Computed values

With r2SCAN, we obtain for MoRu7 in P-6m2 (at 600 K) a force from third-order IFCs as % of that from second-order IFCs at classical thermal displacements of 18, a percentage contribution of four-phonon processes to the scattering of heat-carrying phonons of 27 and a coherence contribution to lattice thermal conductivity in percent of 2. Calculations on Zn2SiO4 in I-42m (at 300 K) with r2SCAN yield a force from third-order IFCs as % of that from second-order IFCs at classical thermal displacements of 15, a percentage contribution of four-phonon processes to the scattering of heat-carrying phonons of 9 and a coherence contribution to lattice thermal conductivity in percent of 1.